According to PET-MAD-S 1.6 (machine-learned potential), Cd2H3F (Pn-3m) has a unit-cell volume of 139.9 Å³ and a number of formula units Z of 2.
At the r2SCAN level, ordered Cd0.5Zn0.5GeO3 (R-3, rhombohedral) shows a volume of the unit cell (hexagonal axes, 60 atoms) of 635.4 Å³.
According to SevenNet-l3i5 (machine-learned potential), Mn3Ga2Al (Cmmm, orthorhombic) has a unit cell volume (Z = 2) of 160.2 Å³.
At the PBEsol level, La4O3S3 (P2/m, monoclinic) shows a unit cell volume (Z = 1) of 211.2 Å³.
According to r2SCAN+U, In2CrSbO8 (Cmmm, orthorhombic) has a cell volume of 279.8 Å³ and a number of atoms in the cell of 24.
According to r2SCAN, Hf6CN (P312) has a cell volume (Z = 1) of 141.3 Å³ and a volume per atom of 17.66 Å³.
At the PBEsol level, Ga6PAs2Sb3 (Pm, monoclinic) shows a conventional cell volume (12 atoms) of 300.6 Å³.
According to r2SCAN, Y3Sc3OsTe2 (P-62m, hexagonal) has a volume of the conventional unit cell (9 atoms) of 222.0 Å³.
At the HSE06 level, Nb3Cr (C2/m, monoclinic) shows a unit cell volume (Z = 2) of 130.7 Å³ and a volume per atom of 16.33 Å³.
According to r2SCAN, FeCo2Ni3Pt3 (C2, monoclinic) has a volume of the unit cell (18 atoms) of 225.7 Å³.
According to r2SCAN+D3(BJ), Sc2Zr2Ag (I4/mmm, tetragonal) has a unit cell volume (10 atoms) of 216.4 Å³.
At the PBE level, CdZnSe2 (R-3m, rhombohedral) shows a cell volume V (hexagonal axes) of 257.6 Å³, a number of formula units Z of 3 and a volume per atom of 21.47 Å³.
At the r2SCAN+U level, NiUO4 (Imma, orthorhombic) shows a conventional cell volume of 290.2 Å³ and a number of atoms in the cell of 24.
At the MACE-MPA-0 (machine-learned potential) level, Pb3TaZr2O9 (P-3m1, trigonal) shows a cell volume V (15 atoms) of 218.1 Å³ and a volume per atom of 14.54 Å³.
According to HSE06, Sr3V2O8 (R-3m) has a conventional cell volume (hexagonal axes) of 553.1 Å³ and a number of atoms in the cell of 39.
At the rev-vdW-DF2 level, MoVW2Se8 (P2, monoclinic) shows a cell volume V (Z = 1) of 253.3 Å³.
According to r2SCAN, Zn2ScSbO6 (R3) has a conventional cell volume (hexagonal axes, 30 atoms) of 332.7 Å³.
According to PBEsol, CaCd2As2 (P-3m1, trigonal) has a volume of the unit cell (5 atoms) of 117.6 Å³ and a volume per atom of 23.52 Å³.
At the r2SCAN level, Ba2ScBiO6 (R-3, rhombohedral) (remark: doubtful) shows a unit cell volume (hexagonal axes, 30 atoms) of 444.1 Å³.
At the AM05 level, Cs3KAu4 (Im-3m, cubic) shows a volume of the conventional unit cell of 575.0 Å³ and a number of formula units Z of 2.
According to r2SCAN+rVV10, BaBi2F8 (C2/m, monoclinic) has a volume of the conventional unit cell of 328.0 Å³ and a number of atoms in the cell of 22.
According to r2SCAN, ScAg4Sn (F-43m, cubic) has a cell volume (Z = 4) of 470.4 Å³.
At the PET-OMat-S (machine-learned potential) level, Zn2SnGeAs4 (C2, monoclinic) shows a unit cell volume of 399.0 Å³, a number of formula units Z of 2 and a volume per atom of 24.94 Å³.
According to r2SCAN, La2Pt2O7 (Fd-3m, cubic) has a volume of the unit cell of 1182 Å³ and a number of atoms in the cell of 88.